formula, symmetry, theory, density [g/cm³], energy above competing phases [meV/atom], cohesive energy [eV/atom]
Fe4O6·3H2O, P1, r²SCAN+rVV10, 3.89, 76, 4.47